Calculated properties

Task: estimate the HSE06, on the structure from r2SCAN+rVV10, of the electrons alone, at long wavelengths result for cubic zirconium monosilicide (ZrSi) (No. 216).
Answer: Δn (HSE06) 0.000 and n$_{HSE06}$ 4.343